Calculations on Ag5F7 [No. 2] with r2SCAN yield a mean Bader charge (Ag) of 0.97 e and a mean Bader charge (F) of -0.70 e.
Calculations on Sc3Pd4In4 [Immm] with r2SCAN yield a mean Bader charge (Sc) of 1.58 e, a mean Bader charge (Pd) of -1.28 e and a mean Bader charge (In) of 0.09 e.
With r2SCAN, we obtain for In3PdBa [No. 107] a mean Bader charge (Ba) of 1.26 e, a mean Bader charge (Pd) of -0.95 e and a mean Bader charge (In) of -0.10 e.
With r2SCAN, we obtain for Ga2Pt9W [No. 123] a mean Bader charge (W) of 1.45 e, a mean Bader charge (Pt) of -0.37 e and a mean Bader charge (Ga) of 0.95 e.
With r2SCAN, we obtain for Pt2RhNi [No. 123] a mean Bader charge (Ni) of 0.44 e, a mean Bader charge (Rh) of 0.20 e and a mean Bader charge (Pt) of -0.32 e.
Calculations on C15H9ClO2 [No. 2] with r2SCAN+rVV10 yield a mean Bader charge (C) of 0.13 e, a mean Bader charge (H) of 0.08 e, a mean Bader charge (O) of -1.20 e and a mean Bader charge (Cl) of -0.27 e.
Calculations on L21 AlCrFe2 with r2SCAN yield a mean Bader charge (Fe) of -0.93 e, a mean Bader charge (Cr) of 0.35 e and a mean Bader charge (Al) of 1.51 e.
With r2SCAN, we obtain for Mg5Ge3 [I4/mcm] a mean Bader charge (Mg) of 1.51 e and a mean Bader charge (Ge) of -2.51 e.
Calculations on AlScLa2 [No. 11] with r2SCAN yield a mean Bader charge (La) of 0.57 e, a mean Bader charge (Sc) of 0.69 e and a mean Bader charge (Al) of -1.83 e.
Calculations on Pd8Se [P-62m] with r2SCAN yield a mean Bader charge (Pd) of 0.00 e and a mean Bader charge (Se) of 0.02 e.
Calculations on AuFeKI5 [No. 15] with r2SCAN+U+rVV10 yield a mean Bader charge (K) of 0.85 e, a mean Bader charge (Fe) of 1.11 e, a mean Bader charge (Au) of 0.02 e and a mean Bader charge (I) of -0.40 e.
Calculations on Pd3AuSn6 [R-3m] with r2SCAN yield a mean Bader charge (Pd) of -0.75 e, a mean Bader charge (Au) of -0.71 e and a mean Bader charge (Sn) of 0.49 e.
With r2SCAN, we obtain for IrRhTa [No. 194] a mean Bader charge (Ta) of 1.66 e, a mean Bader charge (Rh) of -0.78 e and a mean Bader charge (Ir) of -0.88 e.
Calculations on Li2AuSn2 [I41/amd] with r2SCAN yield a mean Bader charge (Li) of 0.87 e, a mean Bader charge (Au) of -1.33 e and a mean Bader charge (Sn) of -0.21 e.
With r2SCAN+U, we obtain for Sr2NiSe2O6Cl2 [No. 14] a mean Bader charge (Sr) of 1.69 e, a mean Bader charge (Ni) of 1.33 e, a mean Bader charge (Se) of 2.03 e, a mean Bader charge (Cl) of -0.76 e and a mean Bader charge (O) of -1.21 e.
Calculations on HfMoAl6 [P4/mmm] with r2SCAN yield a mean Bader charge (Hf) of 0.61 e, a mean Bader charge (Mo) of -1.98 e and a mean Bader charge (Al) of 0.23 e.
Calculations on Cu3Ni2Ba [No. 63] with r2SCAN yield a mean Bader charge (Ba) of 1.20 e, a mean Bader charge (Ni) of -0.27 e and a mean Bader charge (Cu) of -0.22 e.
Calculations on Bi8Pt3Ca4 [No. 115] with r2SCAN+rVV10 yield a mean Bader charge (Ca) of 1.39 e, a mean Bader charge (Pt) of -1.09 e and a mean Bader charge (Bi) of -0.28 e.
With r2SCAN, we obtain for Cu2Lu [No. 74] a mean Bader charge (Lu) of 1.57 e and a mean Bader charge (Cu) of -0.79 e.
With r2SCAN+rVV10, we obtain for C24H32I6N4Pb [No. 2] a mean Bader charge (N) of -1.13 e, a mean Bader charge (H) of 0.20 e, a mean Bader charge (Pb) of 0.99 e, a mean Bader charge (C) of 0.04 e and a mean Bader charge (I) of -0.64 e.
With r2SCAN, we obtain for PdV2N [No. 59] a mean Bader charge (V) of 1.25 e, a mean Bader charge (Pd) of -0.74 e and a mean Bader charge (N) of -1.75 e.
Calculations on Ba2InAlSe5 [Cmc21] with r2SCAN+rVV10 yield a mean Bader charge (Ba) of 1.45 e, a mean Bader charge (In) of 1.22 e, a mean Bader charge (Al) of 2.21 e and a mean Bader charge (Se) of -1.27 e.
Calculations on K2MnTe2 [Ibam] with r2SCAN+rVV10 yield a mean Bader charge (K) of 0.79 e, a mean Bader charge (Mn) of 0.87 e and a mean Bader charge (Te) of -1.23 e.
With r2SCAN+rVV10, we obtain for AuRb5P2 [No. 194] a mean Bader charge (Rb) of 0.71 e, a mean Bader charge (Au) of -0.71 e and a mean Bader charge (P) of -1.42 e.